Computed values

compound; symmetry; case; theory; remark; result
(100) RhNi surface; I4₁/amd, No. 141; 5.4-Å-thick slab; PBEsol; -; "mean nearest-neighbour (NN) spacing 2.503 Å; distance between the top and bottom atomic planes of the slab 3.525 Å; shortest interatomic distance 2.487 Å"
ZnPtSbO6; P-31c; (0001) surface, ending in half a plane of Zn over 3 O; r2SCAN; -; work function φ 7.54 eV
SbSe₂; -; neutral selenium monovacancy (V(Se)) in a sheet, 48 atoms/cell; r2SCAN; -; "vertical distance between the top and bottom atoms 3.616 Å; mean outward displacement of first-shell atoms from the defect site 0.041 Å; maximum host-atom displacement 0.295 Å"
TiNb₂Mo; F4̄3m, No. 216; -; AM05; -; calculated band-gap energy 0.00 eV
TaVCu₆Zn₄; I4/mmm, No. 139; at p = 5 GPa; r2SCAN; -; lowest zone-centre optic mode frequency (negative when imaginary) 92.79 cm-1
TaNb₂As; I4̄, No. 82; -; r2SCAN; -; "Drude plasma frequency 1.60 eV; rms Fermi velocity ⟨v_F²⟩^(1/2) 1.77 ×10⁵ m/s; ρ_0λ product 37.3 ×10⁻¹⁶ Ω m²; lowest Drude plasma frequency 1.49 eV; maximum plasma frequency 1.80 eV; ρ_0λ along the best axis 33.8 ×10⁻¹⁶ Ω m²"
In2Te3; P-3m1; -; r2SCAN+rVV10; -; "Drude plasma frequency 2.75 eV; rms Fermi velocity ⟨v_F²⟩^(1/2) 4.96 ×10⁵ m/s; ρ_0λ product 35.7 ×10⁻¹⁶ Ω m²; lowest Drude plasma frequency 2.54 eV; maximum plasma frequency 3.13 eV; ρ_0λ along the best axis 24.4 ×10⁻¹⁶ Ω m²"
CaSnF₆; Fm3̄m, No. 225; native fluorine interstitial (Fᵢ); r2SCAN with HSE06 band edges; -; "ZPL energy for electron capture by the 0 charge state 5.13 eV; lattice reorganization energy λ (e⁻ capture, initial q = 0) 2.71 eV; mean phonon energy E_ph for capture of an electron by the 0 charge state 53 meV; lower bound on the Huang–Rhys factor S for electron capture in charge state 0 50.7; classical energy barrier to non-radiative electron capture by the defect in charge state 0 0.54 eV; emission maximum assuming radiative electron capture by a center of charge 0 2.42 eV"
TaNb6Ge; R-3m; -; r2SCAN; -; "reflectance at a wavelength of 450 nm 49 %; reflectance at a wavelength of 550 nm 56 %; reflectance at a wavelength of 633 nm 64 %; reflectance at a wavelength of 650 nm 65 %"
Rh₂SnSb; P2₁/m, No. 11; -; r2SCAN; -; density of states at the Fermi level 0.18 per eV per atom
BiScIn2O6; R3; at 600 K; r2SCAN; -; "50% thermal conductivity accumulation frequency at 100 nm grain size 51 cm-1; 90% thermal conductivity accumulation frequency at 100 nm grain size 206 cm-1"
rutile PtO2; P42/mnm; -; HSE06 with spin–orbit coupling; -; "intrinsic conductivity normalised by the relaxation time τ at 600 K 0.0033 ×10¹⁸ per Ω m s; intrinsic conductivity normalised by the relaxation time τ at 900 K 0.068 ×10¹⁸ per Ω m s"
RuMo₂Si₂; C2/m, No. 12; -; PET-OMat-S (machine-learned potential); without LO-TO splitting; highest-frequency Γ mode without LO–TO splitting 469 cm-1
CaNi₈F₂₄; Pm3̄, No. 200; wavelength: 555, thickness: 200; r2SCAN; -; "CIELAB a* 37; b* component in CIE L*a*b* color space 2; C* (CIE L*C*h) 37; total solar absorptance of a smooth, flat surface 67 %; luminous transmittance in daylight (200 nm film) 17 %; energy width of the hyperbolic regime 0.00 eV"
CaSeO4; Cmce; -; r2SCAN shifted to the HSE06 gap; -; "photon energy hν at the 1 per micron onset of direct absorption 6.59 eV; calculated absorption onset relative to the band gap 0.71 eV; photon energy hν at the 10 per micron onset of direct absorption 7.02 eV; coefficient of direct absorption for 589 nm light 0.00 per μm; η_max of an ideal 0.5 μm thick solar cell (direct transitions only) 0.0 %"
Bi(HSeO₃)(SeO₃); Cc, No. 9; lead-for-bismuth substitution (Pb(Bi)); HSE06; further charges may be stable; "E(−/+) - E_VBM 1.07 eV; E_CBM - E(−/+) 3.81 eV"